Computed values

Formula & Symmetry & Case & Method & Remark & Result \\
\hline
Sc2TeS2 & Immm & Te on S's site, in the growth that favours it most & r²SCAN+rVV10 with HSE06 band edges & - & formation energy (charge +4, Fermi level at VBM) 0.95 eV; formation energy (charge +3, Fermi level at VBM) 1.00 eV; formation energy (charge +2, Fermi level at VBM) 0.71 eV; formation energy (charge +1, Fermi level at VBM) 0.43 eV; formation energy (charge 0, Fermi level at VBM) 0.40 eV \\
CsK2O & P-1 & - & r²SCAN+rVV10 & - & interlayer distance in the bulk crystal 7.63 Å; shortest interlayer contact 4.57 Å \\
K8Sb2Po & Immm & - & r²SCAN+rVV10 & - & conduction-band effective mass 0.19 mₑ \\
CsNaZnS2 & C2/c & -3% uniaxial strain parallel to [100] & GGA-PBEsol & - & hole eff. mass (directional harmonic avg.) 0.773 mₑ; energy difference ΔE with respect to the unstrained lattice 1.075 meV per atom; σ (uniaxial, tension positive) -0.401 GPa \\
KNaPtCuSn2 & P21/c & - & r²SCAN & - & formation enthalpy -0.2 eV per atom \\
C24H26N2O14Zn2 & P-1 & - & r²SCAN+rVV10 & - & C 2p PDOS per atom integrated over occupied states 2.5; occupied C 2p band center relative to the valence band maximum -5.75 eV; O 2p PDOS per atom integrated over occupied states 4.8; occupied O 2p band center relative to the valence band maximum -4.55 eV \\
Mn3(PO4)2 & P21/c & O/P site exchange, charge: 0 & r²SCAN+U & ends as another defect, in which an exchanged atom lies far from the site that it was given & antisite pair formation energy (nearby sites) 12.24 eV \\
TaNbAsP & Pmm2 & -1% equibiaxial strain in (001) & HSE12s & - & cell volume per atom 16 Å^3/atom \\
Ru3Os & P63/mmc & - & r²SCAN & - & calculated band gap 0.0 eV \\
C6H8N4O6S2 & C2/c & - & r²SCAN+rVV10 & - & zz component of the S electric-field-gradient tensor in its principal axis system 0.90 ×10²¹ V/m²; sulfur electric field gradient (EFG) asymmetry parameter 0.51; absolute value of eQV_zz/h at the sulfur nucleus 1.52 MHz; maximum sulfur nuclear quadrupole resonance (NQR) frequency 0.791 MHz \\
Pb2ZrHfO6 & R3m & - & HSE & - & formation enthalpy -2.6 eV per atom \\
SrYNiTe3 & C2/m & - & HSE & - & calculated band gap 0.8 eV \\